Q: What does DFT-r2SCAN give for cubic La₂Rh₂O₇ (space group Fd3̄m, #227)?
A: The ε_2 at 0.5 eV excluding the intraband (Drude) term is 18, the ε_2 at 0.75 eV excluding the intraband (Drude) term is 8.3, the ε_2 at 1 eV excluding the intraband (Drude) term is 2.8, the ε_2 at 1.25 eV excluding the intraband (Drude) term is 0.90, the ε_2 at 1.5 eV excluding the intraband (Drude) term is 0.67 and the ε_2 at 2 eV excluding the intraband (Drude) term is 0.63.

Q: What does DFT-r2SCAN give for orthorhombic VCoRuRh (space group Pmmm, #47)?
A: The ε_2 at 0.5 eV excluding the intraband (Drude) term is 91, the ε_2 at 0.75 eV excluding the intraband (Drude) term is 79, the ε_2 at 1 eV excluding the intraband (Drude) term is 69, the ε_2 at 1.25 eV excluding the intraband (Drude) term is 69, the ε_2 at 1.5 eV excluding the intraband (Drude) term is 62 and the ε_2 at 2 eV excluding the intraband (Drude) term is 50.